Simulation summary

## Mg2MnRuN4 (C2221)
r2SCAN results
ΔEf: -0.6 eV per atom